First-principles data

LaTi₀.₂₅Ga₀.₇₅O₃ in Pnma, orthorhombic, substitutionally disordered alloy; r2SCAN+U; mean sizes of spin moments in atomic spheres (Ti): 0.65 μB